Calculated properties

Q: What does r²SCAN give for Sr2Sc2O5 (C2/m)?
A: The electron effective mass is 0.80 m0.